Calculated properties

[r²SCAN, intrinsic part, bands filled at 300 K] Ag4Pd4Au2Po4Te7 [C2/m]: intrinsic spin Hall conductivity calculated with r²SCAN = 837 ħ/e S/cm, collinear spin Hall conductivity from r2SCAN with spins parallel to the spin current = 327 ħ/e S/cm